According to r2SCAN, alluaudite-type Na₃In₂(PO₄)₃ has an electrons per atom (filled shells, In 5s) of 0.5, a band centre from the valence band top (filled shells, In 5s) of -5.97 eV, an electrons per atom (filled shells, In 5p) of 0.7, a band centre from the valence band top (filled shells, In 5p) of -4.44 eV, an electrons per atom (filled shells, P 3p) of 1.1 and a band centre from the valence band top (filled shells, P 3p) of -4.71 eV.
At the r2SCAN+rVV10 level, ordered SnBr₀.₅Cl₁.₅ (space group C2/m) shows a nearest neighbours (Sn–Cl) of 2.57 Å and a nearest neighbours (Sn–Br) of 2.87 Å.
At the EAM (force field) level, Fe2Pt3Co (space group C2/m) shows a shear modulus (Hill average) of 59.60 GPa, a Young's modulus (Hill average) of 164.0 GPa, a Poisson's ratio (Hill average) of 0.376, a longitudinal speed of sound in a polycrystal of 4.291 km/s, a transverse speed of sound in a polycrystal of 1.913 km/s and an elastic Debye temperature of 274.4 K.
According to r2SCAN, ScMgAg2 (space group P4/mmm) has a resistivity times mean free path along worst axis of 11.6 ×10⁻¹⁶ Ω m².